Calculated properties

Compound & Symmetry & Functional & Result \\
\hline
K4Nb6O13 & I4/mmm, #139 & DFT-r2SCAN & unit-cell volume 638.5 Å³; number of atoms in the cell 46 \\
Cu2InAlO4 & C2/m, #12 & DFT-PBEsol & unit-cell volume 187.8 Å³; number of formula units Z 2; volume per atom 11.74 Å³ \\
Ni3Ag3Sn2 & Pmm2, #25 & DFT-PBEsol & unit-cell volume (Z = 1) 122.1 Å³ \\
GdIrZn3Ga & Cmcm, #63 & r2SCAN+rVV10 & unit-cell volume 420.2 Å³; number of formula units Z 4 \\
Mg2NiAl & P63/mmc & MACE-MPA-0 (machine-learned potential) & unit-cell volume (Z = 2) 134.0 Å³ \\
SbPo2Te2 & R-3m, #166 & rev-vdW-DF2 & unit-cell volume (hexagonal axes, 15 atoms) 509.7 Å³ \\
Cu5Au3 & Cmmm, #65 & DFT-r2SCAN & unit-cell volume (Z = 2) 221.3 Å³ \\
Ni7Cd & Fm-3m & MACE-MPA-0 (machine-learned potential) & unit-cell volume (32 atoms) 382.4 Å³ \\
Zr2Pd2InBi & I-42d, #122 & mBEEF & unit-cell volume 520.6 Å³; number of formula units Z 4 \\
Hf2ZrSn & Cmcm, #63 & DFT-r2SCAN & unit-cell volume 365.1 Å³; number of formula units Z 4 \\
AlBAs2 & R3m & SCAN & unit-cell volume (hexagonal axes) 218.1 Å³; number of formula units Z 3 \\
Na2Cu3Ge4O12 & P-1, #2 & DFT-r2SCAN & unit-cell volume 257.0 Å³; number of formula units Z 1; volume per atom 12.24 Å³ \\